Simulation summary

wurtzite boron nitride, interstitial N (N_i) by r2SCAN with HSE06 band edges → unpaired electron count at charge +1 2, unpaired electron count at charge 0 1, unpaired electron count at charge -1 0.00
wolframite indium niobate, Yb dopant on an In site (Yb_In) by r2SCAN with HSE06 band edges → unpaired electron count at charge 0 1, unpaired electron count at charge -1 0.00
CuSi2P3 (Cc), Cu on Si's site, site 4a at 0.01 0.25 0.5 by r2SCAN with HSE06 band edges (remark: further charges may be stable) → unpaired electron count at charge -1 0.00, unpaired electron count at charge -2 1, unpaired electron count at charge -3 0.00
Ti3GeO8 (C222), Ge on Ti's site, site 2a at 0 0 0 by r2SCAN with HSE06 band edges → unpaired electron count at charge +3 1, unpaired electron count at charge +2 0.00, unpaired electron count at charge +1 1, unpaired electron count at charge 0 0.00